Calculated properties

AuGe₂SiP₄ [Fmm2] by r²SCAN → elastic stiffness C44 54.2 GPa, elastic stiffness C55 50.6 GPa, elastic stiffness C66 34.2 GPa
beta-BaZrF₆, (001) plane strained biaxially by +3%, remaining dimensions unchanged by r²SCAN → wavenumber of the lowest-lying optical phonon at the Brillouin zone centre (negative if imaginary) 53.92 cm^-1
KCu₃Te₂ [C2/m], V_Cu center, Wyckoff position 4i (0.09, 0, 0.41), at the chemical potential limit that most favours the defect by r2SCAN with HSE06 band edges → E_f(q = 0, E_F = E_VBM) 0.16 eV, E_f(q = -1, E_F = E_VBM) 0.19 eV
NbRuGe [P6̄m2] by PBEsol → C13 100.2 GPa, C33 392.4 GPa, C44 69.86 GPa, Poisson's ratio (Hill) 0.320, aggregate compressional wave velocity V_P 6.003 km/s, transverse wave speed c_T in a polycrystalline solid 3.091 km/s
Sr₇Sb₃O₂ [I4/mmm] by r2SCAN+rVV10 → ⟨V_Bader⟩(Sr) 20.4 Å³, ⟨V_Bader⟩(Sb) 55.9 Å³, ⟨V_Bader⟩(O) 16.8 Å³
VZnGa₂ [I4̄m2] by PBEsol → E_form -0.16 eV atom⁻¹
K3Pu3TeS8 [R-3m] by r2SCAN+rVV10 → E_hull 43 meV per atom, E_coh per atom 4.30 eV atom⁻¹, calculated density 4.86 g/cm³, DFT+SOC formation energy -1.553 eV atom⁻¹
NiIrPt₂ [R3m] by r²SCAN → Ni-site V_zz -0.57 ×10²¹ V/m², Ni quadrupolar asymmetry parameter η_Q 0.00, absolute value of eQV_zz/h at the nickel nucleus 2.23 MHz, highest Ni NQR frequency 1.12 MHz
Ti₆ZnAs₂ [P6̄2m], (101̄0) surface plane, t_film = 17.8 Å by MACE-MPA-0 (machine-learned potential) → surface energy σ 1.55 J/m²
HfVAl₆ [P4/mmm] by PET-MAD-S 1.6 (machine-learned potential) → E_form -0.36 eV atom⁻¹
thiourea (CH₄N₂S) phase VI by LDA → calculated energy gap 3.17 eV
SnGeHfO₆ [P312] by MACE-MPA-0+D3(BJ) (machine-learned potential) → E_form -2.40 eV atom⁻¹
ZnP₂O₆ [Cc], (100) surface plane, a half-occupied layer of O termination above O and 2 P, from the bulk band edges by r²SCAN → surface ionization potential (IP) 10.63 eV
Sr₆Cu(CN₂)₂N₃ [P2₁/c] by r²SCAN → E_hull 0.0 meV per atom, E_coh per atom 4.82 eV atom⁻¹, calculated density 4.24 g/cm³
Ba₇Cl₂F₁₂ [P6̄] by r²SCAN → E_hull 2 meV per atom, E_coh per atom 5.33 eV atom⁻¹, calculated density 5.12 g/cm³
trirutile-type LiV₂F₆ by r2SCAN+U → plasma energy 0.45 eV, root-mean-square Fermi velocity 0.75 ×10⁵ m/s, bulk resistivity × electron mean free path 193 ×10⁻¹⁶ Ω m², smallest intraband plasma frequency 0.45 eV, largest principal value of ω_p 0.46 eV, resistivity scaling figure of merit ρλ for the best axis 180 ×10⁻¹⁶ Ω m²